Ta3Mo8 [C2/m] was studied in r2SCAN meta-GGA, where its stiffness coefficient c11 equals 384 GPa, its stiffness coefficient c12 equals 182 GPa, its stiffness coefficient c13 equals 198 GPa, its stiffness coefficient c22 equals 403 GPa, its stiffness coefficient c23 equals 186 GPa and its stiffness coefficient c33 equals 385 GPa. Within BEEF-vdW, Zr2WGe2Si4 [C222] is found to have a calculated energy gap of 0.00 eV. Within rVV10, tetradymite (Bi2Te2S) [R-3m] (-3% uniaxial strain along [11-20], other dimensions held) is found to have a frequency of the lowest Γ-point optical mode (negative values denote imaginary frequencies) of 35.72 cm⁻¹. Rb2MgZr2Te6 [C2/m] was studied in r2SCAN+rVV10, where its rubidium 4p occupation number per atom equals 6.0, its Rb 4p-band center vs. VBM (occupied states) equals -11.78 eV, its zirconium 4d occupation number per atom equals 2.7, its tellurium 5s occupation number per atom equals 1.8, its Te 5s-band center vs. VBM (occupied states) equals -10.67 eV and its tellurium 5p occupation number per atom equals 4.8. the GaAsP (P fraction 0.5)/germanium interface grown on Ge(110) was studied in HSE06 with spin–orbit coupling (remark: this method failed a lab check: barrier for electrons), where its conduction band offset (Ge relative to GaAs0.5P0.5) equals -0.182 eV. Within r2SCAN with HSE06 band edges, Vac_Sc in orthorhombic perovskite ScAlO3 is found to have a photoluminescence linewidth at 300 K for recombination of a conduction-band electron with the defect in charge state -2 of 0.71 eV. Sr3Fe2RhO9 [P4/mmm] was studied in r2SCAN+U, where its iron 3d occupation number per atom equals 5.6, its iron 3d band centre (filled states only, Fermi level at zero) equals -6.13 eV, its rhodium 4d occupation number per atom equals 6.8, its rhodium 4d band centre (filled states only, Fermi level at zero) equals -4.31 eV, its oxygen 2p occupation number per atom equals 5.1 and its oxygen 2p band centre (filled states only, Fermi level at zero) equals -2.97 eV. Ni2Si on N-terminated diamond(001) was studied in r2SCAN with HSE06 band edges (remark: this method failed its lab check), where its ΦBn equals 2.87 eV and its ΦBp equals 2.43 eV. HgSn2Bi2 [C2/m] was studied in r2SCAN+rVV10, where its Re(ε) at 633 nm equals -32 and its dielectric loss factor ε″ at 633 nm wavelength equals 21. Within HSE06 hybrid DFT, YbInBr4 [P2/m] is found to have a max abs(m) in Yb atomic spheres of 0.64 Bohr magnetons and a max abs(m) in In atomic spheres of 0.12 Bohr magnetons. Within r2SCAN meta-GGA, Ba2Au3Zn4Ga [P-4m2] is found to have an unscreened free-carrier plasma energy ħω_p of 4.11 eV, a minimum unscreened plasma energy over polarizations of 2.95 eV, a lowest-energy plasmon of 9.44 eV, a quasi-static Q_LSPR (−ε1/ε2) at 633 nm of 0.65, a solar absorptance αs (opaque) of 32 % and a visible transmittance T_vis at a film thickness of 10 nm of 26 %. LaMg6Ag4 [P-6m2] was studied in r2SCAN meta-GGA, where its interband contribution to ε2 at 0.5 eV equals 110, its interband contribution to ε2 at 0.75 eV equals 59, its interband contribution to ε2 at 1 eV equals 32, its interband contribution to ε2 at 1.25 eV equals 25, its interband contribution to ε2 at 1.5 eV equals 19 and its interband contribution to ε2 at 2 eV equals 10.